Calculated properties

- TlPuS2 (R-3m): r2SCAN+rVV10 net magnetic moment 0.00 μB/formula unit
- Fe2Co3PdPt (Cm): GGA-PBEsol (remark: another spin order may be lower) net magnetic moment 11.14 μB/formula unit
- P2O2F4 (Cm): PBE+D3 net magnetic moment 0.00 μB/formula unit
- Pb2IF3 (C2): r²SCAN net magnetic moment 0.00 μB/formula unit
- MgHgZn2S4 (I-4): r²SCAN net magnetic moment 0.00 μB/formula unit
- Sr2LaTaO6 (P2_1/c): r²SCAN net magnetic moment 0.00 μB/formula unit
- HgSnF8 (C2/m): optB86b-vdW net magnetic moment 0.00 μB/formula unit
- IrVO3 (Pm): r2SCAN+U (remark: the magnetic order is undecided) net magnetic moment 1.31 μB/formula unit
- SrGeSeS (Cmc2_1): r2SCAN+rVV10 net magnetic moment 0.00 μB/formula unit
- LuPdAg2 (P4/mmm): GGA-PBEsol net magnetic moment 0.00 μB/formula unit
- NaRhIn2 (Cmcm): r²SCAN net magnetic moment 0.00 μB/formula unit
- Mn2NiGe2 (Pmma): r²SCAN net magnetic moment 6.69 μB/formula unit